Calculated properties

Compound; Space group; Functional; Result
rhombohedral HoBiO3; R3c, rhombohedral; r2SCAN meta-GGA; cell volume (hexagonal axes, Z = 6) 469.2 Å³
cubic Ba2CrPuO6; Fm-3m, cubic; r2SCAN+U; "cell volume 570.0 Å³; number of atoms in the cell 40; volume per atom 14.25 Å³"
Bi2TeSe2; C2/m; PET-MAD-S 1.6+D3(BJ) (machine-learned potential); "cell volume 614.0 Å³; number of formula units Z 4"
rhombohedral PbGe8C; R3m, rhombohedral; PET-OMAD-S (machine-learned potential); cell volume (hexagonal axes, 30 atoms) 659.7 Å³